First-principles data

| formula | symmetry | functional | result |
|---|---|---|---|
| SnIBr2 | C2/m | MACE-MPA-0+D3(BJ) (machine-learned potential) | unit-cell volume (Z = 4) 684.1 Å³; volume per atom 42.76 Å³ |
| RuIr2Si2 | P-3m1, #164 | r2SCAN | unit-cell volume (Z = 1) 69.95 Å³ |
| Zr2CrWN4 | C2/m, #12 | r2SCAN | unit-cell volume 172.1 Å³; number of atoms in the cell 16 |
| Mg3Si2 | P4/mbm | revTPSS | unit-cell volume 190.3 Å³; number of atoms in the cell 10 |
| AgSb | Cmcm, #63 | optPBE-vdW | unit-cell volume 188.6 Å³; number of atoms in the cell 8; volume per atom 23.58 Å³ |
| FeC2 | Immm, #71 | PBEsol | unit-cell volume (6 atoms) 44.65 Å³ |
| Li2PbPuBr8 | P-1, #2 | r²SCAN+rVV10 | unit-cell volume (12 atoms) 373.8 Å³ |
| orthorhombic TiNiSi | Pnma, #62 | r2SCAN | unit-cell volume 155.5 Å³; number of formula units Z 4; volume per atom 12.96 Å³ |